First-principles data

Calculations on SnGeSe4 in P4122 (temperature: 900, bands: hse06, carriers: holes, doping: 19) with AMSET without the carriers' screening of phonons (r2SCAN's bands fitted to HSE06's, with spin-orbit coupling) yield a S (AMSET, p = 10¹⁹ cm⁻³, T = 900 K) of -170 μV K⁻¹, an AMSET power factor S²σ at optimal hole doping at 900 K of 20.3 μW/(cm K²), a p-type PF_max (AMSET, best axis, 900 K) of 21.1 μW/(cm K²), a thermoelectric power factor (PF) anisotropy ratio, best/worst axis, with hole doping optimized for the best axis (AMSET, T = 900 K) of 1.1 and a peak p-type ZT at 900 K with an assumed lattice thermal conductivity of 1.25.